Computed values

NaCl-type thorium monocarbide | r2SCAN | cell volume V: 154.3 Å³ | number of formula units Z: 4
KTiPI (R3m) | LDA | cell volume V (hexagonal axes, 12 atoms): 299.7 Å³
altaite (lead telluride) | MACE-MPA-0 (machine-learned potential) | cell volume V (8 atoms): 283.0 Å³
BaPdCdGa (R3m, rhombohedral) | PBEsol | cell volume V (hexagonal axes, Z = 3): 306.5 Å³
CdVO3 (Cmmm) | MACE-MPA-0 (machine-learned potential) | cell volume V (20 atoms): 340.1 Å³
Heusler MnCo2Si (Fm-3m, cubic) | TM | cell volume V: 172.9 Å³ | number of atoms in the cell: 16 | volume per atom: 10.81 Å³
CuAu3Al2 (P4mm, tetragonal) | r2SCAN | cell volume V: 92.58 Å³ | number of formula units Z: 1 | volume per atom: 15.43 Å³
ilmenite TiFeO3 (R-3) | SevenNet-l3i5 (machine-learned potential) | cell volume V (hexagonal axes, Z = 6): 327.5 Å³
BaGd2Se4 (Pnma) | PBE+U | cell volume V (Z = 4): 843.4 Å³
Ba7In3O2 (I4/mmm, tetragonal) | r2SCAN+rVV10 | cell volume V: 850.6 Å³ | number of formula units Z: 2
ScIn3AlN5 (Imm2) | HSE12s | cell volume V (20 atoms): 279.5 Å³ | volume per atom: 13.98 Å³
Si2CSn (P2/m, monoclinic) | PET-OMat-S (machine-learned potential) | cell volume V: 150.4 Å³ | number of formula units Z: 2